Simulation summary

Q: What does rev-vdW-DF2 give for SnMgO2 [No. 11]?
A: The calculated E_gap is 1.82 eV.

Q: What does r2SCAN meta-GGA give for Co6H [No. 12]?
A: The DOS(E_F) is 0.62 per eV per atom.

Q: What does r2SCAN meta-GGA give for MgPbO3 [No. 161]?
A: The ρ_calc is 7.70 g/cm³, the signed distance to the hull of all other phases (positive above) is -11 meV atom⁻¹ and the cohesive energy of the solid is 4.40 eV atom⁻¹.

Q: What does DFT (PBEsol) give for Zn2MgO3 [No. 36] (+3% (001) biaxial strain)?
A: The maximum distance from Zn to its first-shell neighbors is 2.004 Å and the lattice strain perpendicular to the (001) planes is -3.706 %.

Task: estimate the phonons at Γ and the response to a field (r2SCAN) result for BeLi6O4 [No. 186] (temperature: 300, bands: hse06, carriers: holes, doping: 19).
Answer: AMSET input static dielectric constant ε_0 9.7 and effective polar optical phonon energy ħω_po 87 meV

Task: estimate the r2SCAN meta-GGA result for PbPt3K2 [No. 194].
Answer: ρ_calc 11.06 g/cm³, cohesive energy of the solid 3.82 eV atom⁻¹ and DOS(E_F) 0.38 per eV per atom

Q: What does evGW0 from r2SCAN give for GaSi2P [No. 160]?
A: The E_g^dir (evGW₀) is 2.20 eV.

Task: estimate the DD-r2SCANH with spin-orbit coupling result for CuCsS [No. 63].
Answer: calculated E_gap 3.54 eV

Task: estimate the HSE06 hybrid DFT result for Mn4CsAsSe3 [No. 38].
Answer: mean atomic volume 32.1 A^3/atom

Q: What does PET-OMAD-S (machine-learned potential) give for rock-salt RbH [Fm-3m]?
A: The Poisson's ratio (Voigt–Reuss–Hill average) is 0.253, the longitudinal sound speed in the polycrystalline material is 3.155 km/s, the shear sound speed (polycrystalline) is 1.815 km/s and the Debye temperature from elastic constants is 202.2 K.

Task: estimate the DFT (PBE) result for CoWOF6 [Imm2].
Answer: ρ_calc 4.69 g/cm³, signed distance to the hull of all other phases (positive above) 71 meV atom⁻¹ and cohesive energy of the solid 4.86 eV atom⁻¹

Task: estimate the r2SCAN meta-GGA result for C15 Fe2Ti [No. 227].
Answer: E_form -0.22 eV atom⁻¹
Measurements on Fe2Ti (hexagonal, P63/mmc) find a formation enthalpy of -87.4 kJ/mol (298 K).